beta-FeP$_{4}$ (C2/c) by SevenNet-0 (machine-learned potential) → cell volume V (40 atoms) 587.0 Å³, volume per atom 14.67 Å³
Cd1 Hg1 S1 Te1 (Pmm2) by PBEsol → cell volume V 234.8 Å³, number of formula units Z 2, volume per atom 29.34 Å³
alpha-Ge by PET-MAD-S 1.6 (machine-learned potential) → cell volume V 184.1 Å³, number of atoms in the cell 8
ReB2-type MnB$_{2}$ by revTPSS → cell volume V (6 atoms) 45.30 Å³